Simulation summary

Calculations on skutterudite SrOs4Sb12 with r²SCAN yield a unit cell volume (34 atoms) of 826.2 Å³ and a volume per atom of 24.30 Å³.